First-principles data

| Formula | Symmetry | System | Theory | Remark | Result | observed |
|---|---|---|---|---|---|---|
| K4NaCe3O8 | R-3m | - | r2SCAN+U | - | calculated band gap in the semiconducting spin channel 3.43 eV | - |
| naldrettite (Pd2Sb) | - | - | HSE06 + SOC | - | intrinsic electrical conductivity divided by the relaxation time at 300 K 210 ×10¹⁸ per Ω m s; intrinsic electrical conductivity divided by the relaxation time at 600 K 210 ×10¹⁸ per Ω m s; intrinsic electrical conductivity divided by the relaxation time at 900 K 210 ×10¹⁸ per Ω m s | - |
| erbium gold fluoride (Er2Au5F21) | P-1 | - | DFT-r2SCAN | - | hole band mass in a direction inclined at 9° to [100] 25 m₀; effective mass of holes at an angle of 15° to [01−1] 28 m₀; effective mass of holes at an angle of 13° to [011] 46 m₀ | - |
| titanium vanadium carbide (TiV2C2) | R-3m | - | DFT-r2SCAN | - | ħω_p (intraband, unscreened) 3.26 eV; minimum unscreened plasma energy over polarizations 3.04 eV; lowest plasmon excitation energy 12.41 eV; solar-weighted absorptance of an optically thick sample 43 %; daylight transmittance of a 10 nm film 21 %; width of the photon-energy range with hyperbolic dispersion 0.00 eV | - |
| copper manganese chromium sulfide (CuMnCrS4) | Imma | T/K = 300 | DFT-r2SCAN | metallic, and in good metals electrons carry most of the heat; the lattice part leaves out scattering by electrons, so may be too high | lattice thermal conductivity along the a axis within a single 100 nm grain 6.0 W/m-K; lattice thermal conductivity along the b axis within a single 100 nm grain 6.3 W/m-K; c-axis κ_ph within one 100 nm crystallite 6.0 W/m-K | - |
| vanadium sulfide (V2S3) | R-3c | at 6 GPa | DFT-r2SCAN | - | (V − V_0)/V_0 -4.196 % | - |
| Al4S4TeSe | Imm2 | - | DFT (LDA) | - | mean atomic volume 23.6 Å³ per atom | - |
| cesium thallium cobalt chloride (CsTlCo2Cl6) | C2/c | - | r2SCAN+U+rVV10 | - | mean atomic volume 29.0 Å³ per atom | - |
| SrAu9Bi2 | R-3m | - | DFT-r2SCAN | - | calculated energy gap including spin-orbit interaction 0.00 eV | - |
| scandium silver telluride (ScAgTe2) | P-3m1 | - | TPSSh | - | calculated lowest direct bandgap 1.473 eV | - |
| barium calcium oxide (Ba2CaO3) | P-3m1 | electrons as charge carriers | HSE06 + SOC | - | Seebeck coefficient α for a doping density of 1e+18/cm³ at 600 K -611 uV/K; Seebeck coefficient α for a doping density of 1e+19/cm³ at 600 K -413 uV/K; Seebeck coefficient α for a doping density of 1e+20/cm³ at 600 K -222 uV/K; Seebeck coefficient α for a doping density of 1e+21/cm³ at 600 K -71 uV/K | - |
| F2 O1 Sr2 | P42/mcm | - | r2SCAN+rVV10 | - | mean atomic volume 20.8 Å³ per atom | - |
| Bi1 O6 Sb1 Ti1 | P312 | - | DFT-r2SCAN | - | convex hull distance ΔE_hull 27 meV per atom; energy of cohesion 5.04 eV atom⁻¹; ρ_calc 6.70 g/cc; SOC-corrected formation energy -2.026 eV atom⁻¹ | - |
| Sr-Ni-Rh-Al compound SrNiRhAl5 | Imm2 | - | DFT-r2SCAN | - | Bader partial charge averaged over Sr sites 1.34 e; Bader partial charge averaged over Ni sites -3.49 e; Bader partial charge averaged over Rh sites -4.03 e; Bader partial charge averaged over Al sites 1.23 e | - |
| C9H4ClNO4 | P21/c | - | r2SCAN+rVV10 | - | convex hull distance ΔE_hull 467 meV per atom; energy of cohesion 5.26 eV atom⁻¹; ρ_calc 1.77 g/cc | - |
| RbIn2NpI6 | R3 | - | r2SCAN+U | - | net magnetization 0.40 Bohr magnetons per atom | - |
| delafossite CuScO2 | R-3m | C_{O} | r2SCAN with HSE06 band edges | - | photoluminescence linewidth at 300 K for recombination of a conduction-band electron with the defect in charge state 0 0.44 eV | - |
| thallium yttrium uranium telluride (Tl4Y3UTe8) | R-3m | - | r2SCAN+rVV10 | - | E(VB) − E(VB−1) in the spin channel of the valence-band maximum 0.00 eV | - |
| copper gallium aluminum sulfide (Cu2GaAlS4) | I-42m | - | DFT-r2SCAN | - | heat of formation -0.83 eV atom⁻¹ | - |
| calcium nickel silicide (Ca3Ni4Si4) | I-43m | - | DFT-r2SCAN | - | Drude plasma frequency 3.2 eV; root mean square electron velocity on the Fermi surface 0.32 ×10⁶ m/s; density of states at the Fermi level for both spins 0.64 per eV per atom; electron–phonon coupling constant λ 0.37; electron–phonon transport coupling constant λ_tr 0.37; phonon energy at 50% of the integrated transport EPC strength λ_tr 22 meV | - |
| β-quartz-type AlPO4 | - | - | SevenNet-0 (machine-learned potential) | - | heat of formation -2.69 eV atom⁻¹ | AlPO4 (phase not stated): formation enthalpy -1733.8 kJ/mol (single crystal, 298 K) |
| HfZrSe2Te2 | P-3m1 | -0.5% biaxial strain in the (0001) plane | rVV10 | - | lowest zone-centre optic mode frequency (negative when imaginary) 22.15 1/cm | - |
| orthorhombic SiSe2 | - | B_{Si} | DD-RSH-CAM | - | zero-phonon line for electron capture in charge state 0 2.31 eV; lattice reorganization energy λ (e⁻ capture, initial q = 0) 0.14 eV; peak photon energy emitted if electron capture by the 0 charge state is radiative 2.18 eV; photoluminescence linewidth at 300 K for recombination of a conduction-band electron with the defect in charge state 0 0.20 eV | - |
| tetragonal CdSiAs2(110) on a tetragonal AgAlS2(110) substrate | - | - | r2SCAN+rVV10 with dielectric-dependent hybrid r2SCAN band edges | this method missed its lab check | E_v(CdSiAs2) - E_v(AgAlS2) 1.36 eV; E_c(CdSiAs2) - E_c(AgAlS2) -0.90 eV | - |
| Cs4 F10 Na2 O2 Y2 | Fmmm | - | DFT-HSE06 | - | calculated band gap E_g 4.36 eV | - |
| strontium mercury titanium oxide (SrHg3Ti4O12) | Im-3 | - | DFT-HSE06 | - | calculated minimum direct band gap 3.06 eV | - |
| Hf-Zr-Ru compound HfZrRu2 | Fm-3m | - | DFT-r2SCAN | - | wavelength of the reflectance dip 450 nm; reflectivity at the bottom of the spectral dip 47 % | - |
| Br4 Cl2 Cs1 Li1 Te1 | C2 | at 4 GPa | PET-OMAD-S (machine-learned potential) | doubtful: it relaxed to a cell whose proportions differ from the given one's by over 8% | mean atomic volume 28.7 Å³ per atom | - |
| Fd-3m Mg2GeO4(110) on Fd-3m MgRh2O4(110) | - | - | r2SCAN+rVV10 | - | ideal work of separation 4.52 J/m²; shortest interatomic distance across the interface 1.92 Å; interface dipole Δ -0.391 eV | - |
| Pt-Pd-Au compound PtPd2Au | P4/mmm | (001)-plane biaxial strain: +3% | EAM (force field) | - | E(ε) − E(0) 12.26 meV per atom; ⟨σ_∥⟩ (tension positive) 3.911 GPa | - |
| Li6PO5F | F-43m | - | DFT-PBEsol | - | median optical transition energy E_med 11.20 eV | - |
| BaSr2Mg3 | P4/mmm | - | DFT-r2SCAN | - | absorption cross section per particle volume (C_abs/V) for a small sphere immersed in water, 400 to 700 nm 32 μm²/μm³; absorption cross section per particle volume (C_abs/V) for a small sphere immersed in water, 700 to 1350 nm 10 μm²/μm³ | - |